Simulation summary

We ran HSEsol on Zr6RuIn2 (P-62m) and found that its unit cell volume is 191.7 Å³ and its number of atoms in the cell is 9.